{"compound": "Zn4NiAgGa2", "space_group": "P4/mmm", "method": "SevenNet-l3i5 (machine-learned potential)", "cell volume V [Å³]": 122.3, "number of formula units Z": 1, "volume per atom [Å³]": 15.29}
{"compound": "tetragonal SrCaCr2O8", "space_group": "I-4m2", "method": "PET-MAD-S 1.6 (machine-learned potential)", "cell volume V [Å³]": 348.8, "number of formula units Z": 2}
{"compound": "tetragonal SbGaO2S", "space_group": "P4mm", "method": "MACE-MPA-0 (machine-learned potential)", "cell volume V (Z = 1) [Å³]": 79.27}
{"compound": "tetragonal Ba2SnPbO6", "space_group": "I4/m", "method": "r2SCAN meta-GGA", "cell volume V [Å³]": 298.5, "number of atoms in the cell": 20}
{"compound": "monoclinic LaMoN3", "space_group": "C2/c", "method": "r2SCAN meta-GGA", "cell volume V (Z = 8) [Å³]": 653.6}
{"compound": "Y(SeO3)F", "space_group": "P21/m", "method": "r2SCAN meta-GGA", "cell volume V (Z = 2) [Å³]": 200.9, "volume per atom [Å³]": 16.74}
{"compound": "Ba2HoCoSe5", "space_group": "P-1", "method": "DFT (PBE)", "cell volume V (Z = 2) [Å³]": 517.7}
{"compound": "hexagonal NbRuSi", "space_group": "P-6m2", "method": "DFT (PBEsol)", "cell volume V (Z = 1) [Å³]": 43.66}
{"compound": "monoclinic NbW3S7Se", "space_group": "Pm", "method": "DFT-LDA", "cell volume V (12 atoms) [Å³]": 209.2}
{"compound": "cubic PbPo", "space_group": "F-43m", "method": "HSE06 hybrid DFT", "cell volume V [Å³]": 408.9, "number of atoms in the cell": 8, "volume per atom [Å³]": 51.11}
{"compound": "InGa2P3", "space_group": "P3m1", "method": "PET-OMat-S (machine-learned potential)", "cell volume V [Å³]": 136.2, "number of atoms in the cell": 6}
{"compound": "RbNa2Ag3P2", "space_group": "C2/m", "method": "PET-OMat-S (machine-learned potential)", "cell volume V (Z = 2) [Å³]": 393.6}